| crystal | symmetry | theory | E_f [eV/atom] |
|---|---|---|---|
| rhombohedral Ga3AlP2Sb2 | R3m | hybrid DFT (HSE06) | -0.32 |